Calculated properties

At the PET-MAD-S 1.6 (machine-learned potential) level, Cu3AuIn8 (space group P422) shows a transverse speed of sound in a polycrystal of 1.359 km/s and an elastic Debye temperature of 168.0 K.

At the SevenNet-l3i5 (machine-learned potential) level, PdRh3Ni (space group Cm) shows a transverse speed of sound in a polycrystal of 2.635 km/s and an elastic Debye temperature of 366.3 K.

At the PET-OMat-S (machine-learned potential) level, cubic Ni$_{3}$PtCu$_{12}$ (space group Im$\bar{3}$m, no. 229) shows a transverse speed of sound in a polycrystal of 2.384 km/s and an elastic Debye temperature of 349.8 K.